Computed values

hexagonal TiOF2 (titanium oxydifluoride) (space group #187); DFT (r2SCAN); formation energy -3.5 eV/atom
rhombohedral CoLiSe4Ta (space group #160); DFT (PBEsol); formation energy -0.7 eV/atom
monoclinic Gd2MoNO4 (space group #12); DFT (PBE); formation energy -2.5 eV/atom
orthorhombic CoK2O2 (space group #19); DFT (r2SCAN); formation energy -1.3 eV/atom
La4Bi3Sb (space group Pm-3m); PET-OMAD-S (machine-learned potential); formation energy -0.9 eV/atom
monoclinic ordered BiIn0.5Al0.5Se3 (space group #8); optB86b-vdW; formation energy -0.5 eV/atom
rhombohedral CaGeMg4Sb2 (space group #166); DFT (r2SCAN); formation energy -0.7 eV/atom
tetragonal HfN3NbV (space group #107); MACE-MPA-0 (machine-learned potential) (remark: not the ground state); formation energy -1.3 eV/atom
orthorhombic BiF5 (bismuth pentafluoride) (space group #59); r2SCAN+D4; formation energy -1.7 eV/atom
monoclinic CN4Th2 (space group #12); r2SCAN+rVV10; formation energy -1.4 eV/atom
cubic F6Kr2PTl (space group #225); DFT (r2SCAN); formation energy -2.1 eV/atom
orthorhombic Na5Sb4Sn (space group #65); r2SCAN+rVV10; formation energy -0.4 eV/atom
LiBiHf2S6 (space group C2/m); r2SCAN+rVV10; formation energy -1.4 eV/atom
Li3AuC4 (space group C2/m); DFT (r2SCAN); formation energy 0.1 eV/atom
ICl3 (space group P-1); r2SCAN+rVV10; formation energy -0.4 eV/atom [experiment: formation enthalpy = -88.5 kJ/mol, or -0.229 eV/atom (298 K)]
hexagonal CoKO2 (space group #194); r2SCAN+U; formation energy -1.4 eV/atom
orthorhombic Ga3Gd6Pd (space group #38); DFT (r2SCAN); formation energy -0.6 eV/atom
vacancy-ordered double perovskite cesium hafnium bromide; r2SCAN+rVV10; formation energy -1.9 eV/atom [experiment: formation enthalpy = -1793 kJ/mol (298 K)]
orthorhombic WO3 (tungsten(VI) oxide) (space group #23); r2SCAN+rVV10; formation energy -2.3 eV/atom [experiment: WO3 (P21/c): formation enthalpy = -201.45 kcal/mol, or -2.1839 eV/atom (298 K, yellow form)]
AlVC2 (space group R-3m); DFT (PBEsol); formation energy 0.0 eV/atom
Ta4NiH5 (space group Imm2); DFT (r2SCAN); formation energy -0.1 eV/atom
triclinic Mo2O15Te2W (space group #1), without spin polarization; DFT (r2SCAN); formation energy -1.6 eV/atom
CaMgH (space group P4/nmm); DFT (r2SCAN); formation energy -0.3 eV/atom
monoclinic AgAuBr4 (space group #14); rev-vdW-DF2; formation energy -0.2 eV/atom